First-principles data

[r2SCAN+U] Zn3Cr3O8 (R-3m, rhombohedral): shear modulus μ = 72 GPa, E-modulus = 191 GPa
[r²SCAN] YMnC2 (Amm2, orthorhombic): shear modulus μ = 99.5 GPa, E-modulus = 242 GPa, Poisson's ratio (μ) = 0.22, crystal density = 5.45 g/cc, bulk modulus = 133 GPa, universal elastic anisotropy index = 0.37
[r2SCAN+rVV10] Y2P (R-3m, rhombohedral): shear modulus μ = 30.6 GPa, E-modulus = 78.0 GPa, Poisson's ratio (μ) = 0.28, crystal density = 4.21 g/cc, bulk modulus = 58.1 GPa, universal elastic anisotropy index = 0.41
[r²SCAN] Sm3Co2Ge3 (Cmcm, orthorhombic): shear modulus μ = 55.6 GPa, E-modulus = 138 GPa, Poisson's ratio (μ) = 0.24, crystal density = 8.12 g/cc, bulk modulus = 88.5 GPa, universal elastic anisotropy index = 0.24
[r²SCAN] Ti2WRh9 (R3m, rhombohedral): shear modulus μ = 140 GPa, E-modulus = 359 GPa
[r²SCAN] Ta3Nb2B6 (Cmmm): shear modulus μ = 224 GPa, E-modulus = 536 GPa, Poisson's ratio (μ) = 0.20, crystal density = 11.2 g/cc, bulk modulus = 295 GPa, universal elastic anisotropy index = 0.10
[r²SCAN] CaYNi (Cmcm, orthorhombic): shear modulus μ = 18.6 GPa, E-modulus = 47.9 GPa, Poisson's ratio (μ) = 0.29, crystal density = 3.82 g/cc, bulk modulus = 36.0 GPa, universal elastic anisotropy index = 0.69
[r²SCAN] ZrNbMoMn3 (P6_3mc, hexagonal): shear modulus μ = 76 GPa, E-modulus = 191 GPa